{"formula": "Ti4As3", "sg": "I-43d", "xc": "r2SCAN meta-GGA", "ħω_ph at 50% of cumulative ρ(77 K) [meV]": 16}
{"formula": "Cd1 Pb1 Sb4 Sn2", "sg": "I-4", "case": "+1.6% equibiaxial strain in (001), other strain components zero", "xc": "r2SCAN meta-GGA", "lowest q = 0 optical phonon frequency ν_opt (minus sign if imaginary) [cm-1]": 27.89}
{"formula": "Au1 In1 Te2", "sg": "P1", "case": "biaxially strained by +1.6% in the (001) plane", "xc": "PET-OMAD-S (machine-learned potential)", "mean atomic volume [Å³ per atom]": 30.2}
{"formula": "Bi1 Cl6 Fr1 Mn1", "sg": "P312", "xc": "r²SCAN+U+rVV10", "Bader volume averaged over Fr sites [Å^3]": 44.2, "Bader volume averaged over Bi sites [Å^3]": 20.4, "Bader volume averaged over Mn sites [Å^3]": 11.4, "Bader volume averaged over Cl sites [Å^3]": 33.9}